DFT results

| Compound | Method | Remark | Valence band offset of the film with respect to the substrate [eV] | Conduction band offset of the film with respect to the substrate [eV] |
|---|---|---|---|---|
| Rb2HgO2(101)/Ga2Se3(010), fit 2 | r²SCAN+rVV10 with HSE06 band edges | - | -0.0780 | 1.26 |
| MgTe2(100)/CdO(100) | r²SCAN+rVV10 with HSE06 band edges | - | 1.22 | 2.08 |
| Pnma La2TiO5(001) on I-42d ZnGeP2(110) | r²SCAN+rVV10 with HSE06 band edges | - | -2.75 | 0.47 |
| rhombohedral LaAlO3(0001)/Si2N2O(110) | r²SCAN+rVV10 with HSE06 band edges | - | -1.93 | -3.34 |
| MgB4(001)/SnS(100) | r²SCAN+rVV10 with HSE06 band edges | - | 0.976 | 0.421 |
| ZnSe(100)/AlGaAs2(001) [zincblende (100)], fit 4 | r²SCAN+rVV10 with dielectric-dependent hybrid r²SCAN band edges | not checked against measurements | -0.59 | 0.31 |
| Zn2SnO4(010) [spinel (110)]/CaSe(100) | r²SCAN+rVV10 with HSE06 band edges | - | -1.53 | -1.57 |
| KH(110)/CuGaS2(101) | r²SCAN+rVV10 with HSE06 band edges | - | -0.443 | 1.88 |